BiOF in P42/m was studied in DD-RSH-CAM with spin-orbit coupling, where its calculated bandgap difference (lowest direct − fundamental, DD-RSH-CAM) equals 0.00 eV.